At the DFT-HSE06 level, hexagonal InMn (P6/mmm) shows a minimum optical phonon frequency ω_min at the Γ point (imaginary modes negative) of 51.04 cm^-1.

At the DFT-PBEsol level, hexagonal YSeF (P-6m2) shows a minimum optical phonon frequency ω_min at the Γ point (imaginary modes negative) of 150.0 cm^-1, a lattice thermal conductivity at 300 K, averaged over x, y and z of 8.317 W m⁻¹ K⁻¹, a phonon thermal conductivity perpendicular to the c-axis at 300 K of 8.394 W m⁻¹ K⁻¹, a lattice thermal conductivity in the c direction at 300 K of 8.163 W m⁻¹ K⁻¹, an orientation-averaged phonon thermal conductivity at 300 K for isotopically pure material of 8.579 W m⁻¹ K⁻¹ and a mean electronic dielectric constant ε∞ of 6.829.

At the DFT-HSE06 level, trigonal Pd2Pt (P-3m1) ((0001) plane strained biaxially by +1%) shows a minimum optical phonon frequency ω_min at the Γ point (imaginary modes negative) of 75.45 cm^-1.

According to SevenNet-0+D3(BJ) (machine-learned potential), trigonal GaIn2AsSb2 (P3m1) has a minimum optical phonon frequency ω_min at the Γ point (imaginary modes negative) of 20.65 cm^-1.

According to r2SCAN+D3(BJ), gray As (-3% [11-20] uniaxial strain, lateral dimensions fixed) has a minimum optical phonon frequency ω_min at the Γ point (imaginary modes negative) of 180.8 cm^-1.

At the vdW-DF level, rhombohedral MoS2 (R-3m) shows a minimum optical phonon frequency ω_min at the Γ point (imaginary modes negative) of 180.7 cm^-1.

At the DFT-r2SCAN level, orthorhombic Bi2Sr2O7 (Imma) ((010) plane strained biaxially by -0.5%) shows a minimum optical phonon frequency ω_min at the Γ point (imaginary modes negative) of 55.32 cm^-1.

At the DFT-r2SCAN level, tetragonal CuIrMg4 (I422) (pressurized to 5 GPa) shows a minimum optical phonon frequency ω_min at the Γ point (imaginary modes negative) of 109.7 cm^-1.

At the DFT-r2SCAN level, MgSnZn2Te4 (C2/m) shows a minimum optical phonon frequency ω_min at the Γ point (imaginary modes negative) of 35.82 cm^-1.

According to HSE12, Na4Be4AsP3 (Imm2) has a minimum optical phonon frequency ω_min at the Γ point (imaginary modes negative) of 88.71 cm^-1.

At the DFT-PBEsol level, orthorhombic In2B3P5 (Imm2) shows a minimum optical phonon frequency ω_min at the Γ point (imaginary modes negative) of 40.62 cm^-1.

At the DFT-r2SCAN level, cubic GaCdSc2 (Fm-3m) (lattice parameters set to Sc2ZnGa values) shows a minimum optical phonon frequency ω_min at the Γ point (imaginary modes negative) of 148.2 cm^-1.

According to MACE-MPA-0 (machine-learned potential), orthorhombic LuSi (Cmcm) (lattice parameters set to HfSi values) has a minimum optical phonon frequency ω_min at the Γ point (imaginary modes negative) of 136.5 cm^-1.

At the r2SCAN+D3(BJ) level, trigonal Pt4S2Se5Te (P3m1) ((0001) plane strained biaxially by +0.5%) shows a minimum optical phonon frequency ω_min at the Γ point (imaginary modes negative) of 21.34 cm^-1.

According to DFT-r2SCAN, rhombohedral In5As4Sb (R3m) (-1.5% uniaxial deformation along [11-20]) has a minimum optical phonon frequency ω_min at the Γ point (imaginary modes negative) of 28.16 cm^-1.

At the DFT-PBEsol level, trigonal Rh2HfSc2 (P-3m1) shows a minimum optical phonon frequency ω_min at the Γ point (imaginary modes negative) of 126.7 cm^-1.

According to DFT-r2SCAN, NiSbO2 (C2221) has a minimum optical phonon frequency ω_min at the Γ point (imaginary modes negative) of 64.36 cm^-1.

According to DFT-r2SCAN, rhombohedral B4PAs2Sb (R3m) has a minimum optical phonon frequency ω_min at the Γ point (imaginary modes negative) of 94.46 cm^-1.

At the DFT-r2SCAN level, tetragonal AlGaIn2P4 (P-4m2) shows a minimum optical phonon frequency ω_min at the Γ point (imaginary modes negative) of 65.64 cm^-1, a lattice thermal conductivity at 300 K, averaged over x, y and z of 38.96 W m⁻¹ K⁻¹, a phonon thermal conductivity perpendicular to the c-axis at 300 K of 43.21 W m⁻¹ K⁻¹, a lattice thermal conductivity in the c direction at 300 K of 30.46 W m⁻¹ K⁻¹ and an orientation-averaged phonon thermal conductivity at 300 K for isotopically pure material of 39.40 W m⁻¹ K⁻¹.

At the DFT-PBEsol level, monoclinic Nb2O5 (C2/m) (+1.6% uniaxial deformation along [100]) shows a minimum optical phonon frequency ω_min at the Γ point (imaginary modes negative) of 84.17 cm^-1, a mean electronic dielectric constant ε∞ of 4.237 and a polarization-averaged long-wavelength refractive index of 2.058. Measurements on unstrained Nb2O5 (B, C2/c) find a refractive index of 2.64 (at 632.8 nm).

According to PET-OMat-S (machine-learned potential), tetragonal Ti4Ag (I4/mmm) has a minimum optical phonon frequency ω_min at the Γ point (imaginary modes negative) of 92.65 cm^-1.

At the DFT-PBEsol level, rhombohedral HfSrF6 (R-3m) shows a minimum optical phonon frequency ω_min at the Γ point (imaginary modes negative) of -55.92 cm^-1, a mean electronic dielectric constant ε∞ of 2.430, a polarization-averaged long-wavelength refractive index of 1.559 and a birefringence (ne − no) of 0.027.

According to DFT-HSE06, tetragonal NiYP2 (I-4m2) has a minimum optical phonon frequency ω_min at the Γ point (imaginary modes negative) of 174.8 cm^-1.

At the DFT-r2SCAN level, CuGa3As2Se2 (P-4m2) shows a minimum optical phonon frequency ω_min at the Γ point (imaginary modes negative) of 58.23 cm^-1.

According to PET-OMat-S (machine-learned potential), ZnZr3 (Pmm2) has a minimum optical phonon frequency ω_min at the Γ point (imaginary modes negative) of 46.07 cm^-1.

According to GFN1-xTB (tight binding), monoclinic C5Si3 (Cm) has a minimum optical phonon frequency ω_min at the Γ point (imaginary modes negative) of 261.2 cm^-1.

According to DFT-PBEsol, hexagonal GaV3C2 (P63/mmc) has a minimum optical phonon frequency ω_min at the Γ point (imaginary modes negative) of 83.90 cm^-1, a basal-plane ρe-ph at 300 K of 17.82 uOhm cm, a phonon-limited resistivity along the c axis at 300 K of 68.53 uOhm cm, an electron-phonon coupling strength λ of 0.284 and a mean free path of electrons at 300 K of 6.093 nm.

According to PET-MAD-S 1.6 (machine-learned potential), Sr3SSe2 (P-3m1) (+1% uniaxial strain along [1-100]) has a minimum optical phonon frequency ω_min at the Γ point (imaginary modes negative) of 77.67 cm^-1.

At the DFT-r2SCAN level, ε-Ti2N (P42/mnm) shows a minimum optical phonon frequency ω_min at the Γ point (imaginary modes negative) of 78.52 cm^-1.

At the DFT-PBEsol level, tetragonal ZnNa2SiS4 (I-4) shows a minimum optical phonon frequency ω_min at the Γ point (imaginary modes negative) of 76.55 cm^-1, a mean electronic dielectric constant ε∞ of 4.544, a polarization-averaged long-wavelength refractive index of 2.132 and a birefringence (ne − no) of -0.011.

At the MACE-MPA-0 (machine-learned potential) level, MgHfZn (P4/nmm) (remark: doubtful: it relaxed to a cell whose proportions differ from the given one's by over 8%) shows a minimum optical phonon frequency ω_min at the Γ point (imaginary modes negative) of 76.61 cm^-1.

At the PET-OMat-S (machine-learned potential) level, monoclinic NaAsSe3 (C2/m) (remark: doubtful: it relaxed to a cell whose proportions differ from the given one's by over 8%) shows a minimum optical phonon frequency ω_min at the Γ point (imaginary modes negative) of 25.87 cm^-1.